First-principles data

Mn-Rh-Ir-Al compound MnRhIrAl (F-43m) | r2SCAN | magnitude of ms(Mn) with SOC: 3.80 μ_B | magnitude of ms(Rh) with SOC: 0.21 μ_B